[r2SCAN+U+rVV10] Co7Si6O12Cl14 in P-3, temperature: 300: four-phonon contribution to the total scattering rate of heat-carrying phonons at 300 K (BTE, r2SCAN+U) = 8.7 %, mean free path at which the normalized cumulative κ_ph reaches 0.5 at 300 K in r²SCAN+U BTE calculations = 28.2 nm